First-principles data

Task: estimate the r2SCAN+DMFT on the frontier bands at 600 K result for AcTiO₃ (space group Pnma, orthorhombic) (bands: r2scan, kelvin: 600).
Answer: z component of the instantaneous local moment in frontier-band DMFT 1 Bohr magnetons